Calculated properties

| formula | symmetry | method | volume of the unit cell (24 atoms) [Å³] |
|---|---|---|---|
| ordered BiSb<sub>0.5</sub>As<sub>1.5</sub> | Cm, monoclinic | PBE | 688.2 |